Calculated properties

According to r²SCAN+rVV10, CaBi2 in Cmcm has a constant-volume heat capacity (Cv, 50 K) of 45.3 J/(mol K), a constant-volume heat capacity (Cv, 100 K) of 63.9 J/(mol K), a constant-volume heat capacity (Cv, 200 K) of 71.7 J/(mol K), a constant-volume heat capacity (Cv, 298 K) of 73.5 J/(mol K), a constant-volume heat capacity (Cv, 600 K) of 74.4 J/(mol K) and a constant-volume heat capacity (Cv, 1000 K) of 74.7 J/(mol K).
At the r²SCAN level, Mn2Co21B6 in Fm-3m shows a constant-volume heat capacity (Cv, 50 K) of 93 J/(mol K), a constant-volume heat capacity (Cv, 100 K) of 310 J/(mol K), a constant-volume heat capacity (Cv, 200 K) of 531 J/(mol K), a constant-volume heat capacity (Cv, 298 K) of 618 J/(mol K), a constant-volume heat capacity (Cv, 600 K) of 693 J/(mol K) and a constant-volume heat capacity (Cv, 1000 K) of 713 J/(mol K).
At the r²SCAN level, Mg3Si9B36C in R3m shows a constant-volume heat capacity (Cv, 50 K) of 44 J/(mol K), a constant-volume heat capacity (Cv, 100 K) of 142 J/(mol K), a constant-volume heat capacity (Cv, 200 K) of 402 J/(mol K), a constant-volume heat capacity (Cv, 298 K) of 642 J/(mol K), a constant-volume heat capacity (Cv, 600 K) of 1004 J/(mol K) and a constant-volume heat capacity (Cv, 1000 K) of 1137 J/(mol K).
According to r²SCAN, EuZrS3 in Pnma has a constant-volume heat capacity (Cv, 50 K) of 35.5 J/(mol K), a constant-volume heat capacity (Cv, 100 K) of 74.5 J/(mol K), a constant-volume heat capacity (Cv, 200 K) of 106.0 J/(mol K), a constant-volume heat capacity (Cv, 298 K) of 115.5 J/(mol K), a constant-volume heat capacity (Cv, 600 K) of 122.5 J/(mol K) and a constant-volume heat capacity (Cv, 1000 K) of 124.0 J/(mol K).
According to r²SCAN, Hg3BeS4 in I-42m has a constant-volume heat capacity (Cv, 50 K) of 70.4 J/(mol K), a constant-volume heat capacity (Cv, 100 K) of 112.0 J/(mol K), a constant-volume heat capacity (Cv, 200 K) of 160.8 J/(mol K), a constant-volume heat capacity (Cv, 298 K) of 179.2 J/(mol K), a constant-volume heat capacity (Cv, 600 K) of 193.6 J/(mol K) and a constant-volume heat capacity (Cv, 1000 K) of 197.6 J/(mol K).
According to r²SCAN+U, Ta2VO6 in C2/m has a constant-volume heat capacity (Cv, 50 K) of 27.0 J/(mol K), a constant-volume heat capacity (Cv, 100 K) of 75.6 J/(mol K), a constant-volume heat capacity (Cv, 200 K) of 136.8 J/(mol K), a constant-volume heat capacity (Cv, 298 K) of 169.2 J/(mol K), a constant-volume heat capacity (Cv, 600 K) of 206.1 J/(mol K) and a constant-volume heat capacity (Cv, 1000 K) of 216.9 J/(mol K).
At the r²SCAN level, Rh3InSnSe2 in R-3m shows a constant-volume heat capacity (Cv, 50 K) of 66.5 J/(mol K), a constant-volume heat capacity (Cv, 100 K) of 121.1 J/(mol K), a constant-volume heat capacity (Cv, 200 K) of 156.1 J/(mol K), a constant-volume heat capacity (Cv, 298 K) of 165.9 J/(mol K), a constant-volume heat capacity (Cv, 600 K) of 172.2 J/(mol K) and a constant-volume heat capacity (Cv, 1000 K) of 173.6 J/(mol K).
At the r²SCAN+rVV10 level, Nd4Sb3 in I-43d shows a constant-volume heat capacity (Cv, 50 K) of 92.4 J/(mol K), a constant-volume heat capacity (Cv, 100 K) of 144.9 J/(mol K), a constant-volume heat capacity (Cv, 200 K) of 165.9 J/(mol K), a constant-volume heat capacity (Cv, 298 K) of 170.8 J/(mol K), a constant-volume heat capacity (Cv, 600 K) of 173.6 J/(mol K) and a constant-volume heat capacity (Cv, 1000 K) of 174.3 J/(mol K).
According to r²SCAN, InP4N7 in Pmn2_1 has a constant-volume heat capacity (Cv, 50 K) of 26 J/(mol K), a constant-volume heat capacity (Cv, 100 K) of 59 J/(mol K), a constant-volume heat capacity (Cv, 200 K) of 124 J/(mol K), a constant-volume heat capacity (Cv, 298 K) of 172 J/(mol K), a constant-volume heat capacity (Cv, 600 K) of 247 J/(mol K) and a constant-volume heat capacity (Cv, 1000 K) of 277 J/(mol K).
At the r²SCAN level, Ca2MgSe3 in Immm shows a constant-volume heat capacity (Cv, 50 K) of 46.8 J/(mol K), a constant-volume heat capacity (Cv, 100 K) of 101.4 J/(mol K), a constant-volume heat capacity (Cv, 200 K) of 134.4 J/(mol K), a constant-volume heat capacity (Cv, 298 K) of 142.2 J/(mol K), a constant-volume heat capacity (Cv, 600 K) of 147.6 J/(mol K) and a constant-volume heat capacity (Cv, 1000 K) of 148.8 J/(mol K).
At the r²SCAN+rVV10 level, PbBi2Po2S2 in R-3m shows a constant-volume heat capacity (Cv, 50 K) of 100.8 J/(mol K), a constant-volume heat capacity (Cv, 100 K) of 145.6 J/(mol K), a constant-volume heat capacity (Cv, 200 K) of 165.9 J/(mol K), a constant-volume heat capacity (Cv, 298 K) of 170.8 J/(mol K), a constant-volume heat capacity (Cv, 600 K) of 173.6 J/(mol K) and a constant-volume heat capacity (Cv, 1000 K) of 174.3 J/(mol K).
At the r²SCAN level, PrHo3S6 in P2_1/m shows a constant-volume heat capacity (Cv, 50 K) of 66 J/(mol K), a constant-volume heat capacity (Cv, 100 K) of 145 J/(mol K), a constant-volume heat capacity (Cv, 200 K) of 212 J/(mol K), a constant-volume heat capacity (Cv, 298 K) of 231 J/(mol K), a constant-volume heat capacity (Cv, 600 K) of 245 J/(mol K) and a constant-volume heat capacity (Cv, 1000 K) of 248 J/(mol K).
At the r²SCAN level, Sr2ZnO3 in Pnma shows a constant-volume heat capacity (Cv, 50 K) of 24.6 J/(mol K), a constant-volume heat capacity (Cv, 100 K) of 65.4 J/(mol K), a constant-volume heat capacity (Cv, 200 K) of 111.0 J/(mol K), a constant-volume heat capacity (Cv, 298 K) of 129.0 J/(mol K), a constant-volume heat capacity (Cv, 600 K) of 144.0 J/(mol K) and a constant-volume heat capacity (Cv, 1000 K) of 147.6 J/(mol K).
According to r²SCAN, BaB4Se7 in Pmn2_1 has a constant-volume heat capacity (Cv, 50 K) of 70 J/(mol K), a constant-volume heat capacity (Cv, 100 K) of 140 J/(mol K), a constant-volume heat capacity (Cv, 200 K) of 209 J/(mol K), a constant-volume heat capacity (Cv, 298 K) of 246 J/(mol K), a constant-volume heat capacity (Cv, 600 K) of 283 J/(mol K) and a constant-volume heat capacity (Cv, 1000 K) of 293 J/(mol K).
According to r²SCAN, L21 Rh2MnAl has a constant-volume heat capacity (Cv, 50 K) of 16.8 J/(mol K), a constant-volume heat capacity (Cv, 100 K) of 51.2 J/(mol K), a constant-volume heat capacity (Cv, 200 K) of 82.0 J/(mol K), a constant-volume heat capacity (Cv, 298 K) of 90.8 J/(mol K), a constant-volume heat capacity (Cv, 600 K) of 97.6 J/(mol K) and a constant-volume heat capacity (Cv, 1000 K) of 98.8 J/(mol K).
At the r²SCAN level, AgZn2BO4 in I-42m shows a constant-volume heat capacity (Cv, 50 K) of 32.0 J/(mol K), a constant-volume heat capacity (Cv, 100 K) of 67.2 J/(mol K), a constant-volume heat capacity (Cv, 200 K) of 113.6 J/(mol K), a constant-volume heat capacity (Cv, 298 K) of 143.2 J/(mol K), a constant-volume heat capacity (Cv, 600 K) of 180.0 J/(mol K) and a constant-volume heat capacity (Cv, 1000 K) of 192.0 J/(mol K).
According to r²SCAN+rVV10, ordered Ba3Sb0.5P1.5 in P2_1/m has a constant-volume heat capacity (Cv, 50 K) of 65.5 J/(mol K), a constant-volume heat capacity (Cv, 100 K) of 99.5 J/(mol K), a constant-volume heat capacity (Cv, 200 K) of 117.0 J/(mol K), a constant-volume heat capacity (Cv, 298 K) of 121.0 J/(mol K), a constant-volume heat capacity (Cv, 600 K) of 124.0 J/(mol K) and a constant-volume heat capacity (Cv, 1000 K) of 124.5 J/(mol K).
At the r²SCAN level, Zr3ZnN in Cmcm shows a constant-volume heat capacity (Cv, 50 K) of 24.5 J/(mol K), a constant-volume heat capacity (Cv, 100 K) of 64.5 J/(mol K), a constant-volume heat capacity (Cv, 200 K) of 98.0 J/(mol K), a constant-volume heat capacity (Cv, 298 K) of 110.5 J/(mol K), a constant-volume heat capacity (Cv, 600 K) of 120.5 J/(mol K) and a constant-volume heat capacity (Cv, 1000 K) of 123.0 J/(mol K).
According to r²SCAN+rVV10, Cs2IrBr4Cl2 in I4/mmm has a constant-volume heat capacity (Cv, 50 K) of 113.4 J/(mol K), a constant-volume heat capacity (Cv, 100 K) of 172.8 J/(mol K), a constant-volume heat capacity (Cv, 200 K) of 207.9 J/(mol K), a constant-volume heat capacity (Cv, 298 K) of 216.9 J/(mol K), a constant-volume heat capacity (Cv, 600 K) of 222.3 J/(mol K) and a constant-volume heat capacity (Cv, 1000 K) of 224.1 J/(mol K).
According to r²SCAN, LiBiPd2O4 in P4/nmm has a constant-volume heat capacity (Cv, 50 K) of 29.6 J/(mol K), a constant-volume heat capacity (Cv, 100 K) of 63.2 J/(mol K), a constant-volume heat capacity (Cv, 200 K) of 120.8 J/(mol K), a constant-volume heat capacity (Cv, 298 K) of 153.6 J/(mol K), a constant-volume heat capacity (Cv, 600 K) of 185.6 J/(mol K) and a constant-volume heat capacity (Cv, 1000 K) of 194.4 J/(mol K).
According to r²SCAN, Cs2NiFe(CN)6 (cesium nickel ferrocyanide) in Fm-3m has a constant-volume heat capacity (Cv, 50 K) of 80 J/(mol K), a constant-volume heat capacity (Cv, 100 K) of 142 J/(mol K), a constant-volume heat capacity (Cv, 200 K) of 235 J/(mol K), a constant-volume heat capacity (Cv, 298 K) of 283 J/(mol K), a constant-volume heat capacity (Cv, 600 K) of 338 J/(mol K) and a constant-volume heat capacity (Cv, 1000 K) of 366 J/(mol K).
According to r²SCAN, CsIOF4 in Pnma has a constant-volume heat capacity (Cv, 50 K) of 64.4 J/(mol K), a constant-volume heat capacity (Cv, 100 K) of 97.3 J/(mol K), a constant-volume heat capacity (Cv, 200 K) of 133.0 J/(mol K), a constant-volume heat capacity (Cv, 298 K) of 149.8 J/(mol K), a constant-volume heat capacity (Cv, 600 K) of 166.6 J/(mol K) and a constant-volume heat capacity (Cv, 1000 K) of 171.5 J/(mol K).
According to r²SCAN+rVV10, CrSbSe4 in C2/m has a constant-volume heat capacity (Cv, 50 K) of 46.2 J/(mol K), a constant-volume heat capacity (Cv, 100 K) of 99.6 J/(mol K), a constant-volume heat capacity (Cv, 200 K) of 133.2 J/(mol K), a constant-volume heat capacity (Cv, 298 K) of 142.2 J/(mol K), a constant-volume heat capacity (Cv, 600 K) of 147.6 J/(mol K) and a constant-volume heat capacity (Cv, 1000 K) of 148.8 J/(mol K).
At the r²SCAN+rVV10 level, BiSnBS4 in P2_1 shows a constant-volume heat capacity (Cv, 50 K) of 55.3 J/(mol K), a constant-volume heat capacity (Cv, 100 K) of 95.9 J/(mol K), a constant-volume heat capacity (Cv, 200 K) of 133.0 J/(mol K), a constant-volume heat capacity (Cv, 298 K) of 149.1 J/(mol K), a constant-volume heat capacity (Cv, 600 K) of 165.9 J/(mol K) and a constant-volume heat capacity (Cv, 1000 K) of 171.5 J/(mol K).